tetragonal Ag₂MgSiS₄ (space group I-42m); DFT-r2SCAN; isochoric specific heat at 298 K 0.444 J/(g K)
orthorhombic MgTiN₂ (space group Pnma); DFT-r2SCAN; isochoric specific heat at 298 K 0.699 J/(g K)
monoclinic Y₂Te₄O₁₁ (space group C2/c); DFT-r2SCAN; isochoric specific heat at 298 K 0.386 J/(g K)
KZnAs (space group P-6m2); r2SCAN+rVV10; isochoric specific heat at 298 K 0.399 J/(g K)
Ca2BiScO6 (space group P21/c); DFT-r2SCAN; isochoric specific heat at 298 K 0.467 J/(g K)
hexagonal LaSeF (space group P6₃/mmc); DFT-r2SCAN; isochoric specific heat at 298 K 0.295 J/(g K)
Sr3Al4O9 (space group P-1); DFT-r2SCAN; isochoric specific heat at 298 K 0.556 J/(g K)
CsNaTe (space group P4/nmm); r2SCAN+rVV10; isochoric specific heat at 298 K 0.259 J/(g K)